cubic Laves phase V2Zr; r2SCAN meta-GGA; conventional cell volume (24 atoms) 394.3 Å³; volume per atom 16.43 Å³
Hf2SSe3 (space group P3m1); PBE+D3(BJ); conventional cell volume (12 atoms) 282.2 Å³
Hf2TiSnO8 (space group Cm); RPBE; conventional cell volume (Z = 2) 336.9 Å³; volume per atom 14.04 Å³
orthorhombic GaBa2K2Ge2 (space group Cmcm); r2SCAN meta-GGA; conventional cell volume (Z = 4) 1078 Å³; volume per atom 38.49 Å³
tetragonal LiPtTi4 (space group P4/mmm); PET-OMat-S (machine-learned potential); conventional cell volume (6 atoms) 101.6 Å³; volume per atom 16.93 Å³
ZnO (space group P42/mnm); WC; conventional cell volume (Z = 4) 98.79 Å³
tetragonal Al2ZnSc3 (space group P4/mmm); SCAN+rVV10; conventional cell volume 112.4 Å³; number of atoms in the cell 6; volume per atom 18.74 Å³
cubic Rh2Nb (space group Fd-3m); r²SCAN-L; conventional cell volume 376.6 Å³; number of atoms in the cell 24